Simulation summary

Compound	Space group	System	Method	Remark	Formation energy [eV/atom]	measured
hexagonal VPrGe3	P63/mmc, hexagonal	-	DFT-r2SCAN	-	-0.59	-
cubic GaSb	Pa-3, cubic	-	PET-MAD-S 1.6 (machine-learned potential)	-	-0.11	GaSb (F-43m): formation enthalpy = -41.8 kJ/mol (298 K)
monoclinic CuSrP2O7	P21/c, monoclinic	-	DFT-r2SCAN	-	-2.44	-
hexagonal Ir19Y5P12	P-62m, hexagonal	-	DFT-r2SCAN	-	-0.89	-
monoclinic LiB5O9H2	P21/c, monoclinic	-	DFT-r2SCAN	-	-2.33	-
orthorhombic AgCu5Y6	Cmmm, orthorhombic	-	DFT-r2SCAN	-	-0.23	-
rhombohedral Pa2CrO7	R-3m, rhombohedral	-	DFT-r2SCAN	-	-3.13	-
Mn0.5Fe0.5Sn2	I4/mcm, tetragonal	randomly substituted solid solution	DFT-r2SCAN	-	0.08	-
ThO2	Fm-3m	-	r2SCAN+rVV10	-	-4.25	formation enthalpy = -1222 kJ/mol (298 K)
rock-salt SmTe	-	4f electrons treated as valence	r2SCAN0	-	-2.16	-
rhombohedral Al4NiCo2	R-3m, rhombohedral	-	WC	doubtful: it includes the strain energy of another functional's geometry	-0.53	-
tetragonal Ru5NbY2B2	P4/mbm, tetragonal	-	DFT-r2SCAN	-	-0.51	-
hexagonal Ga2Hf	P6/mmm, hexagonal	-	DFT-PBEsol	-	-0.38	-
orthorhombic CuSm3Si2	Pnma, orthorhombic	-	DFT-r2SCAN	-	-0.70	-
tetragonal TaCs2OCl5	I4mm, tetragonal	-	MACE-MPA-0 (machine-learned potential)	-	-2.02	-
YPd3Al2	P63/mmc	-	DFT-r2SCAN	-	-0.96	-